First-principles data

vdW-DF-C09 gives a 2D slab of AlSCl [P3m1, No. 156] (1-layer) a cleavage energy Ecl of 0.37 J/m².